{"formula": "W2RuCo2Si4", "sg": "P3m1", "xc": "HSE06", "electron effective mass [electron masses]": 0.79}